A dilute Zr atom occupying a Nb lattice site (Zr_Nb) in WC-type niobium(III) nitride was studied in r2SCAN (remark: with a chemical potential of -1.63 eV for the replaced atom), where its solution enthalpy referenced to the pure solute element equals -1.88 eV. C12H13NO3RuSi (P-1, #2) was studied in r²SCAN+rVV10, where its mean atomic volume equals 10.8 Å^3/atom. WGe2 (tungsten digermanide) (I4/mmm, #139) (-0.5% strain applied along the [110] axis) was studied in HSE06 (remark: without LO-TO splitting), where its highest-frequency Γ mode without LO–TO splitting equals 283 cm⁻¹. Within r2SCAN, Ag3AuS2 (I4132) is found to have a shortest Au–S bond length of 2.35 Å and a shortest Ag–S bond length of 2.64 Å. Ba2Fe2P2N (C2/m, #12) was studied in r2SCAN, where its shear modulus equals 39.0 GPa, its Young's modulus E equals 95.9 GPa, its Poisson's ratio (μ) equals 0.23, its crystallographic density D_x equals 5.31 g cm⁻³, its bulk modulus of elasticity equals 58.4 GPa and its universal anisotropy equals 0.58. Na2LiGaP2 (Ibam, #72) was studied in HSE06, where its computed band gap equals 1.71 eV. ZnPt(CN)6 (Fm-3m, #225) was studied in r2SCAN, where its mean atomic volume equals 21.1 Å^3/atom. Within PET-OMAD-S (machine-learned potential), ordered Sr3Ga4.5Al6.5Zn (C2, #5) (intermediate pair configuration) is found to have a pair binding energy (negative = bound) of 0.005 eV.